When Co4Ge (R-3m) is calculated with r2SCAN, the total spin moment is 6.84 μB/formula unit.

We ran PBEsol on Zr₂Ta₃C₄Bi₂ (No. 164) and found that its total spin moment is 0.00 μB per formula unit.

When AgInS2 (R-3m) is calculated with r²SCAN+rVV10, the total spin moment per formula unit is 0.00 μB.

We ran r2SCAN on ZnSr₃Li₃ (No. 44) and found that its net magnetic moment is 0.00 μB/formula unit.

When K2SiN2 (Ibam) is calculated with r2SCAN, the magnetic moment is 0.00 μB/formula unit.

We ran r2SCAN on Al₂BeMgBaN₄ (No. 87) and found that its total spin moment is 0.00 μB per formula unit.

We ran r²SCANh on VLaI₅O₁₆ (No. 14) and found that its magnetic moment is 1.00 μB per formula unit.

When LuF₂ (No. 225) is calculated with r2SCAN, the magnetic moment per formula unit is 0.9 μB.